Calculated properties

Na3PaF8 (I4/mmm) by r²SCAN => energy spacing of the two uppermost valence bands 0.01 eV
LiInThCl6 (P-31c) by r²SCAN+rVV10 => energy spacing of the two uppermost valence bands 0.38 eV
NaCaAs (Pnma) by r²SCAN => energy spacing of the two uppermost valence bands 0.00 eV
Rb3CuGe4 (Pmmn) by r²SCAN => energy spacing of the two uppermost valence bands 0.00 eV